MgSc2Th [P4/mmm] | r2SCAN meta-GGA | cell volume (4 atoms) 103.2 Å³
GaN2Sc [R-3m] | PET-OMat-S (machine-learned potential) | cell volume (hexagonal axes, 12 atoms) 128.1 Å³ | volume per atom 10.67 Å³
NOP [I-4m2] | r2SCAN meta-GGA | cell volume 323.8 Å³ | number of formula units Z 8
Cu3KTe2 [P63/mmc] | r2SCAN meta-GGA | cell volume (12 atoms) 369.0 Å³
As3In6P2Sb [Pmm2] | SCAN+rVV10 | cell volume (12 atoms) 336.7 Å³
O3SeZn [Pbca] | LAK | cell volume (Z = 8) 553.6 Å³ | volume per atom 13.84 Å³
BCoTi [P-62m] | r2SCAN meta-GGA | cell volume 90.99 Å³ | number of atoms in the cell 9
Au2ClO3 [R-3m] | DFT (PBEsol) | cell volume (hexagonal axes) 580.1 Å³ | number of formula units Z 6
CdMnO2 [I-42d] | r2SCAN+U | cell volume 235.5 Å³ | number of formula units Z 4
Al3CoNiRu [P4mm] | r2SCAN meta-GGA | cell volume 72.95 Å³ | number of formula units Z 1
HP3-S2Si | MACE-MPA-0 (machine-learned potential) | cell volume (12 atoms) 278.6 Å³
AcFeH6Li [P3m1] | PET-OMat-S (machine-learned potential) | cell volume (Z = 1) 89.04 Å³
Bi3La3LuSb3Y2 [Cm] | DFT (PBEsol) | cell volume (Z = 2) 758.2 Å³
CuGdO2 [R-3m] | r2SCAN+U+rVV10 | cell volume (hexagonal axes, Z = 3) 190.7 Å³
B4CN3Rb [Amm2] | r2SCAN+rVV10 | cell volume (Z = 2) 254.2 Å³
Co2Fe2Ni3Pt [Fmmm] | DFT (PBEsol) | cell volume (Z = 4) 362.3 Å³ | volume per atom 11.32 Å³
B2 CoGa | BLYP | cell volume 25.41 Å³ | number of atoms in the cell 2
HfTi4W5 [P4/mmm] | DFT-LDA | cell volume 155.8 Å³ | number of atoms in the cell 10 | volume per atom 15.58 Å³
FeHS2 [Cmcm] | DFT (PBEsol) (remark: doubtful) | cell volume 213.7 Å³ | number of formula units Z 4
Hg [P6/mmm] | DFT (PBEsol) | cell volume (3 atoms) 72.81 Å³
CeSF [P4/nmm] | CHGNet 0.3.0 (machine-learned potential) | cell volume 109.4 Å³ | number of formula units Z 2
Ge2SrTe3 [P-3m1] | PET-OMAD-S (machine-learned potential) | cell volume (Z = 1) 176.0 Å³ | volume per atom 29.33 Å³
CrCuS3Tl [P21/m] | r2SCAN meta-GGA | cell volume 243.5 Å³ | number of formula units Z 2
Mg3Nd [Fm-3m] | HSE12 | cell volume 439.9 Å³ | number of formula units Z 4